Calculated properties

SnTaNbO6 in Cm by r2SCAN -> avg. NN distance (O) 1.889 Å